trigonal SrSnGe (P3m1, #156), 119Sn Mössbauer spectroscopy / r²SCAN / isomer shift at Sn nuclei (CaSnO3 or SnO2 standard) 2.07 mm/s / nuclear quadrupole splitting of Sn 0.95 mm/s / zz component of the Sn electric-field-gradient tensor in its principal axis system -11.4 ×10²¹ V/m² / η of the EFG at Sn 0.00
aktashite (Cu6Hg3As4S12) / r²SCAN shifted to the HSE06 gap / n(E ⊥ c) at 589 nm 3.53 / index of refraction for c-polarized light (589 nm) 3.48
triclinic C15H17N3OS (P-1, #2) / r²SCAN+rVV10 / average Bader volume per C atom 9.3 Å^3 / average Bader volume per H atom 6.7 Å^3 / average Bader volume per O atom 15.0 Å^3 / average Bader volume per N atom 13.5 Å^3 / average Bader volume per S atom 25.9 Å^3
a-Si23Ge10.3O66.7 / r²SCAN (remark: a learned potential made the glass) / low-frequency dielectric constant 4.172
rhombohedral AlMoO3 (R3m, #160), temperature: 300 / r²SCAN+U (remark: without scattering by spins) / largest principal value of the r2SCAN+U BTE lattice thermal conductivity tensor at room temperature 50.08 W/mK / average lattice thermal conductivity of the isotopically pure crystal at room temperature (BTE, r2SCAN+U) 50.82 W/mK / lattice thermal conductivity along the a axis at room temperature from the Boltzmann transport equation with r2SCAN+U 50.08 W/mK / lattice contribution to the thermal conductivity along b at room temperature (Peierls–Boltzmann equation, r2SCAN with a Hubbard U correction) 50.08 W/mK / κL along c at room temperature (r2SCAN+U, phonon BTE) 45.04 W/mK
rhombohedral Al3CrS6 (R3, #146) / r²SCAN / magnetic moment 0.0 μ_B/atom
cubic MnHg3Se4 (P-43m, #215), spins ferromagnetic / DFT-LDA / magnetic moment 0.6 μ_B/atom
rhombohedral Cs2NaIrF6 (R-3m, #166) / r²SCAN / average Bader volume per Cs atom 32.8 Å^3 / average Bader volume per Na atom 7.7 Å^3 / average Bader volume per Ir atom 13.6 Å^3 / average Bader volume per F atom 14.6 Å^3
rhombohedral Al3B2As5 (R3m, #160) / r²SCAN (remark: without LO-TO splitting) / maximum zone-center phonon frequency (no LO-TO splitting) 664 cm-1
monoclinic Ir5RhSi4 (C2/m, #12), +1.2% biaxial strain in the (001) plane / optB88-vdW / near-Fermi-level density of states (DOS, window half-width ≈ 0.2 eV) 0.231 states/eV per atom
triclinic ZnV3O7 (P-1, #2) / r²SCAN+U / vibrational Helmholtz energy A_vib at 50 K 71 meV/atom / vibrational Helmholtz energy A_vib at 100 K 70 meV/atom / vibrational Helmholtz energy A_vib at 200 K 62 meV/atom / vibrational Helmholtz energy A_vib at 298 K 47 meV/atom / vibrational Helmholtz energy A_vib at 600 K -34 meV/atom / vibrational Helmholtz energy A_vib at 1000 K -196 meV/atom
monoclinic Pt(SO4)2 (C2/m, #12), at 300 K / r²SCAN+rVV10 / median mean free path Λ of thermal energy carriers 19 nm / median phonon group velocity (heat-carrying modes) 2.6 km/s / κ-weighted median phonon relaxation time 6.4 ps
Sr3Rh2Sb4 (C2/m) / r²SCAN+rVV10 / unscreened Drude plasma frequency ħω_p 2.39 eV / minimum Drude plasma frequency over polarization directions 1.12 eV / lowest plasmon energy 13.40 eV / plasmonic FOM (−Re ε/Im ε) at 633 nm 0.01 / solar-weighted absorptance of an optically thick sample 51 % / visible light transmittance of a 10 nm film 38 %
monoclinic Sc2NiAs (P21/m, #11) / GGA-PBEsol / K0 108 GPa
orthorhombic K4TlCl5 (Immm, #71) / r²SCAN+rVV10 / shortest K–Cl distance 3.10 Å / shortest Tl–Cl distance 3.13 Å
orthorhombic LuCoGa(101) surface (Pnma, #62) / r²SCAN / r2SCAN-calculated energy of nondissociative adsorption of NH3 -1.12 eV
monoclinic Ca11Fe2N10 (Cm, #8) / r²SCAN / 3d orbital population per Fe atom (occupied states) 6.2 / Fe 3d-band center vs. VBM (occupied states) -3.47 eV / 2p orbital population per N atom (occupied states) 4.6 / N 2p-band center vs. VBM (occupied states) -2.15 eV
tetragonal BaCuAl6 (P4/mmm, #123) / r²SCAN / 5p orbital population per Ba atom (occupied states) 5.9 / band center ε_5p − EF of occupied Ba states -13.37 eV / 3d orbital population per Cu atom (occupied states) 9.7 / band center ε_3d − EF of occupied Cu states -3.98 eV / 3p orbital population per Al atom (occupied states) 2.3 / band center ε_3p − EF of occupied Al states -3.11 eV
orthorhombic Ca2RhIrSb2 (Ibam, #72) / r²SCAN / E_form -0.8 eV per atom
tetragonal Sr4BiAsO (I4mm, #107), electrons in the conduction band / r²SCAN + spin-orbit coupling / maximum PF/τ at room temperature 2.6 ×10¹⁰ W/(m K² s) / maximum PF/τ at 600 K 9.8 ×10¹⁰ W/(m K² s) / maximum PF/τ at 900 K 20 ×10¹⁰ W/(m K² s)
orthorhombic Sc6Rh2Zn (Immm, #71) / r²SCAN / partial DOS of Sc 3d states at EF per eV and Sc atom 1.11 / partial DOS of Rh 4d states at EF per eV and Rh atom 0.23 / partial DOS of Zn 3d states at EF per eV and Zn atom 0.022
Ga4Se3S5 (P1), +2.4% biaxial strain in the (001) plane / r²SCAN / a-axis lattice constant 6.644 Å / lattice parameter b 7.503 Å / unit-cell edge length c 7.472 Å / calculated density 3.805 g/cm³ / mean nearest-neighbour distance 2.275 Å / smallest first-neighbour distance of gallium 2.198 Å
tetragonal AuCu8 (I4/mmm, #139) / r²SCAN / near-Fermi-level density of states (DOS, window half-width ≈ 0.2 eV) 0.284 states/eV per atom / Voigt–Reuss–Hill shear modulus 52.84 GPa / VRH Young's modulus 143.0 GPa / elastic constant C11 253.4 GPa / elastic constant C12 94.49 GPa / elastic constant C13 141.0 GPa
tetragonal Sc4FeRuPd2 (P4/mmm, #123) / TM / near-Fermi-level density of states (DOS, window half-width ≈ 0.4 eV) 0.393 states/eV per atom